Calculated properties

ScAlCl$_6$ (space group C2, No. 5) was studied in HSE06, where its calculated band-gap energy equals 5.21 eV.
Within r2SCAN+D3(BJ), Sc$_2$ZnAl (space group P4/mmm, No. 123) (+3% biaxial strain in the (110) plane) is found to have a calculated band-gap energy of 0.00 eV.
Within HSE06, CaZnSn (space group P63/mmc) is found to have a calculated band-gap energy of 0.00 eV.
Y$_{10}$Sn$_3$Te$_3$ (space group P-62m, No. 189) was studied in r2SCAN, where its calculated band-gap energy equals 0.00 eV.
As measured, CuTa2O6 (phase not stated) has a band gap of 2.4 eV (approximate). perovskite-type copper(II) tantalate (space group Pmmm, No. 47) was studied in HSE06, where its calculated band-gap energy equals 3.14 eV.
Ru$_5$Si (space group P2/m, No. 10) was studied in AM05, where its calculated band-gap energy equals 0.00 eV.
Within PBEsol, CaSn$_2$S$_3$ (space group P-3m1, No. 164) is found to have a calculated band-gap energy of 0.32 eV.
Within M06, LiBiOSe (space group P4/nmm, No. 129) (-0.75% biaxial strain in the (001) plane) is found to have a calculated band-gap energy of 3.00 eV.
Within DD-r2SCANH, CdHgIn2F10 (space group P-1) (on the lattice of ZnHgIn2F10) is found to have a calculated band-gap energy of 6.92 eV.
Experimentally, SnSe2 (P-3m1) has a band gap of 1.02 eV. 1T-tin(IV) selenide (space group P-3m1, No. 164) was studied in G0W0 with spin-orbit coupling, where its calculated band-gap energy equals 1.07 eV.
Within GW (G0W0 from r2SCAN), tetragonal double perovskite barium holmium tantalate (remark: 4f levels left out) is found to have a calculated band-gap energy of 5.61 eV.
Pd$_2$CuSn$_4$ (space group R-3m, No. 166) (at 4 GPa) was studied in HSE06, where its calculated band-gap energy equals 0.00 eV.
Within HSE06, ordered OsTe$_{0.75}$Se$_{1.25}$ (space group R3, No. 146) is found to have a calculated band-gap energy of 0.55 eV.
Within r2SCAN, VWMo$_2$ (space group Fm-3m, No. 225) is found to have a calculated band-gap energy of 0.00 eV.
Within PBEsol, V$_4$WC$_4$P (space group R-3m, No. 166) is found to have a calculated band-gap energy of 0.00 eV.
K$_4$GaI$_5$ (space group I4, No. 79) was studied in HSE06, where its calculated band-gap energy equals 3.87 eV.